Computed values

With LDA, we obtain for Cu3P2O8 in P-1 (remark: not the ground state) a M_tot per f.u. of 1.69 μB.
Calculations on Mn2Ga2Si in P-3m1 with r2SCAN+SOC yield a M_tot per f.u. of 4.89 μB.
Calculations on Sc2TiIn3 in P4/mmm with GGA-PBEsol (remark: doubtful: two programs disagree under PBEsol; another spin order may be lower) yield a M_tot per f.u. of 0.79 μB.
With r²SCAN, we obtain for BaAg2MnS4 in I222 a M_tot per f.u. of 3.2 μB.
With r²SCAN, we obtain for B2 LaN a M_tot per f.u. of 0.00 μB.
Calculations on AgCrSe2 in R3m with GGA-PBE (remark: other calculations of this phase find no net moment) yield a M_tot per f.u. of 3.0 μB.
With r²SCAN, we obtain for Li2BaZn2O4 in P4/m a M_tot per f.u. of 0.00 μB.
With r²SCAN, we obtain for NaTlMnO4 in Cmcm a M_tot per f.u. of 0.00 μB.